compound	space group	method	remark	result	experimental value
C$_9$H$_7$N$_3$OS	P-1, triclinic	r2SCAN+rVV10 shifted to the HSE06 gap	-	n$_∞$ 1.97; ε$_∞$ 3.87; refractive index at 589 nm 2.11; long-wavelength Δn 0.777; optical anisotropy Δn (589 nm) 1.051; photon energy hν at the 1 per micron onset of direct absorption 3.10 eV	-
Mg3Al2N4	C2/c	DFT (r2SCAN)	-	modulus of elasticity in shear 89.4 GPa; modulus of elasticity in tension 221 GPa; Poisson's ratio ν 0.24; density ρ 3.13 g/cm3; bulk modulus B 132 GPa; elastic anisotropy (universal index) 1.6	Mg3Al2N4 (hexagonal): density = 3.05 g/cm³
CrVS$_4$	C2, monoclinic	r2SCAN+rVV10	-	EFG V$_{zz}$ (Cr) 2.67 ×10²¹ V/m²; electric field gradient asymmetry η at the chromium nucleus 0.36; magnitude of the Cr quadrupole coupling constant 9.67 MHz; max. NQR freq. (Cr) 4.93 MHz; EFG V$_{zz}$ (V) -3.45 ×10²¹ V/m²; electric field gradient asymmetry η at the vanadium nucleus 0.67	-
tetragonal Ni$_2$B (101) on a tetragonal AgGaS$_2$ (110) substrate	-	r2SCAN+rVV10 with HSE06 band edges	this method failed a lab check: a barrier's change between two metals on one substrate	Schottky barrier height for electrons 0.833 eV; Schottky barrier height for holes 1.44 eV	-
cobalt arsenide sulfide (CoAsS)	P2$_1$3, cubic	DFT (r2SCAN)	-	computed E$_{gap}$ 1.1 eV	CoAsS (cobaltite, Pca21): band gap = 0.6 eV (298 K)
film of body-centered tetragonal In (101) on hexagonal MoN (11-20), fit 2	-	r2SCAN+rVV10	-	work per unit area to separate the interface into two free surfaces 2.03 J/m²; minimum distance across the interface d$_{min}$ 2.27 Å; Φ(In) − Φ(MoN) -0.134 eV	-
Sr$_2$MgHfO$_5$	Ima2, orthorhombic	DFT (r2SCAN)	-	bulk modulus B 119 GPa	-
Ga6PAs4Sb	P3m1	GFN1-xTB (tight binding)	-	lowest zone-center optical phonon frequency (negative if imaginary) 27.05 1/cm	-